When UCo3 in R-3m is calculated with DFT-r2SCAN, the net spin moment is 0.34 Bohr magnetons per atom. We ran DFT-r2SCAN on Hf2NiGeSi in C2/m (remark: metallic, and in good metals electrons carry most of the heat) and found that its B/G ratio is 2.02, its longitudinal elastic wave velocity (v_l) is 5.07 km s⁻¹, its transverse acoustic velocity is 2.77 km s⁻¹, its average sound velocity is 3.09 km s⁻¹, its characteristic Debye temperature Θ is 366 K and its minimum lattice thermal conductivity is 0.94 W m⁻¹ K⁻¹. When the O self-interstitial (O_{i}) in columbite magnesium niobate is calculated with DFT-HSE06, the zero-phonon line energy E_ZPL for capture of an electron by the defect with charge +1 is 3.80 eV, the lattice relaxation energy for electron capture by the +1 charge state is 1.40 eV, the mean phonon energy E_ph for capture of an electron by the +1 charge state is 81 meV, the lower bound on the electron–phonon coupling strength (Huang–Rhys S) for electron capture at defect charge +1 is 17.4, the classical barrier for electron capture by multiphonon emission at a center of charge +1 is 1.02 eV and the photoluminescence peak energy for radiative recombination of a conduction-band electron with the defect in charge state +1 is 2.39 eV. When α-beryllium hydride is calculated with BLYP, the enthalpy of formation is -0.19 eV per atom. Measurements on BeH2 (amorphous) find a formation enthalpy of -19 kJ/mol. When YTe2 in P4/nmm is calculated with r2SCAN + spin-orbit coupling (remark: The undoped crystal's own electrons and holes change the coefficient by 10 μV/K or more up to 10²⁰ per cm³ at 300 K, up to 10²¹ at 600 K and up to 10²¹ at 900 K, and the second set's often at heavier doping and lower temperature too. Those values hang on the overlap, and on giving electrons and holes the same relaxation time. r2SCAN can close a real gap), the S_a (undoped, 300 K) is 1 μV/K and the S_a (undoped, 900 K) is 2 μV/K. When Cs2PtCl2Br2 in Pmm2 (-1% (001) biaxial strain) is calculated with DFT-PBEsol, the min. optical phonon freq. at Γ (imag. as negative) is 50.57 1/cm, the average electronic part of the relative permittivity is 2.902 and the static refractive index n(0) averaged over directions is 1.704. We ran r2SCAN+rVV10 on the monoclinic HfSe3(001)/tetragonal NiSi3P4(102) interface and found that its interfacial work of separation is 0.16 J m-2, its minimum atom–atom distance between film and substrate is 2.55 Å and its interfacial dipole energy is -0.30 eV. We ran r2SCAN+rVV10 on YBiIn2O6 in Pmc21 and found that its enthalpy of formation is -2.25 eV per atom. We ran r2SCAN+rVV10 on TiZrTaSe6 in P3m1 (+1.5% (0001) biaxial strain) and found that its lattice strain perpendicular to the (0001) planes is -0.748 %. When AcNp2O8 in C2/m is calculated with DFT-r2SCAN, the magnitude of the spin contribution to the neptunium magnetic moment in the presence of SOC is 0.38 Bohr magnetons and the total spin magnetization with SOC is 0.87 μB per formula unit. We ran DFT-HSE06 on C12H7CuF5N in P-1 and found that its computed minimum vertical gap between the valence and conduction bands is 3.27 eV and its bandgap calculated with spin–orbit coupling (SOC) is 3.26 eV. When Na3GaS3 in P21/c is calculated with DFT-r2SCAN, the hole Fröhlich mass is 2.1 m_0 and the Fröhlich-model mass m* of conduction electrons is 0.31 m_0. When KLa2NbO6 in C2/m (+1.5% (010) biaxial strain) is calculated with DFT-r2SCAN, the strain-induced change in total energy is 4.337 meV per atom and the avg. in-plane stress (+ = tension) is 2.831 GPa. We ran DFT-PBEsol on InGaAl3Sb5 in Imm2 (remark: doubtful) and found that its low-frequency dielectric constant is 15.7. When Mg3VO4 in P2/c (temperature: 600 K) is calculated with r2SCAN+U, the κ_L is 11 W m⁻¹ K⁻¹, the κ_L (isotopically pure) is 11 W m⁻¹ K⁻¹, the phonon thermal conductivity κ_ph in grains of size 100 nm is 7.9 W m⁻¹ K⁻¹, the phonon thermal diffusivity is 2.6 mm²/s, the isochoric heat capacity per unit volume is 4.04 MJ/(m³ K) and the heat-capacity-weighted anharmonic phonon linewidth as a percentage of frequency is 1.8. We ran r2SCAN+U on FeOF in Pmn21 (at 600 K) and found that its third- to second-order force ratio F_3/F_2 in percent at classical thermal displacements is 23, its 4ph percentage of the scattering rate of heat-carrying modes is 15 and its percentage of κ_lat carried by phonon coherences is 14. We ran DFT-r2SCAN on La3Pd3Ga8 in Immm and found that its volume is 19.6 Å³/atom. We ran r2SCAN+rVV10 on TlAgBaCl6 in P312 and found that its m_h* (ab plane) is 6.3 m_0 and its hole effective mass along [001] is 6.9 m_0. We ran DFT-r2SCAN on HfZrNi2Pd2In2 in P-4m2 and found that its elastic constant C11 is 229 GPa, its elastic constant C12 is 99.9 GPa, its elastic constant C13 is 138 GPa, its elastic constant C33 is 187 GPa, its elastic constant C44 is 65.2 GPa and its elastic constant C66 is 27.3 GPa. When Y5Rh2Te2(100) in Cmce is calculated with DFT-r2SCAN, the WF is 3.74 eV. When TiWCu2Rh2 in Imm2 is calculated with DFT-r2SCAN, the volume is 13.9 Å³/atom. When ferric titanate in Cmc21 is calculated with r2SCAN+U, the enthalpy of formation is -2.28 eV per atom. When Fe2TiO5 (pseudobrookite, Cmcm) is measured, the formation enthalpy is -1753.5 kJ/mol (298 K). When a HfAl3 contact on 4H-SiC(0001) is calculated with DFT-r2SCAN, the interface energy is 1.84 J m-2. When Rb2MgBr4 in I4/mmm is calculated with DFT-HSE06, the computed band gap E_g is 5.04 eV.